First-principles data

crystal, symmetry, system, theory, result
Y2MnNi4P3, "P-4m2, #115", "neutral interstitial N, 40-atom simulation cell", r2SCAN, DOS within ~0.4 eV of EF 0.515 states/eV per atom; electron spin polarization in an energy window around EF 1.54 %; total magnetization of the cell 16.26 μB; largest local spin magnetic moment μ_spin 3.669 μB
Ba2AgZn3Sn4, "P-4m2, #115", "neutral Ba self-interstitial, 30-atom simulation cell", r2SCAN, DOS within ~0.4 eV of EF 0.306 states/eV per atom
Ta4WRu3, "P4/mmm, #123", -, HISS+SOC, DOS within ~0.4 eV of EF 0.578 states/eV per atom
Cu2Pd8Pt, "C2/m, #12", -, AM05, DOS within ~0.4 eV of EF 1.404 states/eV per atom
VReCoPt, "P2/m, #10", -, HSE06, DOS within ~0.4 eV of EF 0.492 states/eV per atom
Sc4AgAl3, Pmmm, "neutral Al-on-Sc antisite (next to 4 Ag and 4 Al), 32-atom cell", LDA, DOS within ~0.4 eV of EF 0.696 states/eV per atom
In4BiAs2, "P1, #1", constrained to the Sn4BiAs2 lattice, r2SCAN, DOS within ~0.4 eV of EF 0.347 states/eV per atom
TiV2Mn, "Immm, #71", "neutral Ti antisite on the vanadium site, 36-atom simulation cell", r2SCAN+rVV10, DOS within ~0.4 eV of EF 0.975 states/eV per atom